Compound & Symmetry & System & Theory & Remark & Result & observed \\
\hline
AgSbTe & No. 12 & - & r2SCAN & - & calculated energy band gap 0.0 eV & - \\
Cs$_{2}$KNaOI$_{2}$ & No. 71 & - & PBEsol & - & Debye temperature Θ$_{D}$ from the average sound velocity 108.4 K & - \\
Ag$_{3}$Sb$_{4}$F$_{24}$ & No. 220 & - & HSE06 & - & maximum absolute local magnetic moment on Ag (atomic-sphere integration) 0.26 μB & - \\
silicon mononitride (SiN) & No. 61 & - & r2SCANh, of the electrons alone, at long wavelengths & - & birefringence 0.036; refractive index (RI) 2.173 & SiN (phase not stated): refractive index 2.2 (at 1550 nm, LPCVD film, nominal composition) \\
ScPd$_{2}$Ga/silicon(001) & - & - & r2SCAN & - & interfacial energy σ 0.28 J/m2 & - \\
Mg3ZnO4 & Cm & Li on Mg's site, site 2a at 0.25 0 0.92, in the growth that favours it most & r2SCAN with HSE06 band edges & further charges may be stable & defect formation energy of the 0 charge state for E$_{F}$ at the valence band edge 1.28 eV; defect formation energy of the -1 charge state for E$_{F}$ at the valence band edge 2.80 eV & - \\
Dy$_{9}$Sb$_{5}$O$_{5}$ & No. 85 & - & r2SCAN & - & formation energy per atom -2.5 eV per atom & - \\
CdMgSSe & No. 6 & - & r2SCAN & - & formation energy per atom -1.2 eV per atom & - \\
NaSnICl$_{2}$ & No. 11 & - & r2SCAN+rVV10 shifted to the HSE06 gap & - & static refractive index n(0) 2.08; high-frequency dielectric constant ε$_{∞}$ 4.34; real refractive index (589 nm) 2.19; long-wavelength birefringence 0.165; birefringence at 589 nm 0.213; Abbe number 13 & - \\
ZrMnRhGe (zirconium manganese rhodium germanide) & No. 216 & - & MS2 & - & formation energy per atom -0.6 eV per atom & - \\
FeCo$_{3}$Al$_{4}$ intermetallic & No. 123 & - & r2SCAN & - & u$_{rms}$ of Fe along c at 298 K 0.059 angstrom; rms vibrational amplitude of iron in a direction perpendicular to c at 298 K 0.066 angstrom; u$_{rms}$ of Co along c at 298 K 0.060 angstrom; rms vibrational amplitude of cobalt in a direction perpendicular to c at 298 K 0.057 angstrom; u$_{rms}$ of Al along c at 298 K 0.066 angstrom; rms vibrational amplitude of aluminum in a direction perpendicular to c at 298 K 0.062 angstrom & - \\
FrTe (francium telluride) & No. 55 & substitutional selenium impurity at the tellurium site, 1 in every 16 substituted & PBEsol & - & substitutional energy -0.1 eV & - \\
Bi2InCrO6 & P21/c & - & r2SCAN+U & - & magnetic ordering (Curie) temperature 6.8 K; MFA critical temperature T$_{c}$ 9.9 K; Curie-Weiss temperature θ$_{CW}$ 9.9 K; width of the magnon spectrum 3.1 meV; spin wave stiffness D 5.5 meV Å²; micromagnetic exchange stiffness 0.05 pJ/m & - \\
1T-iron(II) iodide & - & - & revPBE+D3 & D3 may have made this false & length of lattice vector a 3.954 angstrom; c-axis lattice parameter 6.511 angstrom & a = 4.04, c = 6.74 Å (CdI2 type) \\
Nb$_{6}$InSi (niobium indium silicide) & No. 53 & - & r2SCAN & - & volumetric mass density 8.21 g/cm3; ΔE vs. competing phases 55 meV/atom; cohesive energy per atom 5.94 eV per atom; DOS at the Fermi level 1.15 per eV per atom & - \\
Fe$_{3}$Al$_{2}$Ge$_{4}$ (iron aluminum germanide) & No. 63 & - & PBEsol+DMFT at 600 K with a fixed double counting & - & magnetic-ion contribution to the states at the poorer edge of the DMFT gap (0 if there is no gap or a wide band sets it) 0.00 % & - \\